GdSO$_{5}$H (No. 14) was studied in DFT-r2SCAN, where its heat capacity C$_{v}$ at 50 K equals 23.2 J/(mol K), its heat capacity C$_{v}$ at 100 K equals 56.8 J/(mol K), its heat capacity C$_{v}$ at 200 K equals 98.4 J/(mol K), its heat capacity C$_{v}$ at 298 K equals 124.8 J/(mol K), its heat capacity C$_{v}$ at 600 K equals 164.8 J/(mol K) and its heat capacity C$_{v}$ at 1000 K equals 181.6 J/(mol K).